DFT-r2SCAN gives BaSb(PO₄)₂ (#147) an atomic volume of 14.1 A^3/atom. DFT-HSE06 gives RhIrO4 (Cmmm) a maximum absolute site-projected moment within Ir spheres of 0.56 μ_B and a maximum absolute site-projected moment within O spheres of 0.16 μ_B. DFT-r2SCAN predicts that PaSnN (#129) has an average Bader charge of Pa of 2.18 e, an average Bader charge of Sn of -0.57 e and an average Bader charge of N of -1.61 e. r2SCAN+rVV10 gives CsBaHgBr₅ (#15) a hull distance of 105 meV/atom, a cohesive energy (E_coh) of 2.99 eV/atom, a mass per unit volume of 4.30 g/cm^3 and a spin-orbit-corrected formation energy per atom of -1.593 eV/atom. r2SCAN+rVV10 gives the cubic V₃Sb(110)/antiperovskite Ti₃AlN(110) interface a work of separation of 5.51 J/m^2, a smallest cross-interface atomic separation of 2.44 Å and a V_CPD of 0.40 eV. r2SCAN with HSE06 band edges gives V_{C} in magnesium sesquicarbide (#58) (4g position, fractional coordinates 0.21, 0.88, 0, growth environment where the defect forms most readily) a formation energy (charge +2, Fermi level at VBM) of -0.03 eV, a formation energy (charge +1, Fermi level at VBM) of 0.85 eV, a formation energy (charge 0, Fermi level at VBM) of 2.01 eV, a formation energy (charge -1, Fermi level at VBM) of 4.48 eV and a formation energy (charge -2, Fermi level at VBM) of 7.32 eV. r2SCAN+D4 predicts that a nanosheet of In₂Ga₆Se₇S (#8) (2-layer slab) (remark: doubtful) has a surface ionisation energy of 5.77 eV. DFT-r2SCAN gives Mn2Pd4AlSn (R-3m) (remark: metallic, and in good metals electrons carry most of the heat) a ratio of bulk to shear moduli (K/G) of 3.24, a longitudinal speed of sound of 4.73 km/s, a transverse speed of sound of 2.21 km/s, a Debye velocity of 2.49 km/s, a Debye temperature (ΘD) of 298 K and a κph,min of 0.82 W/(m·K).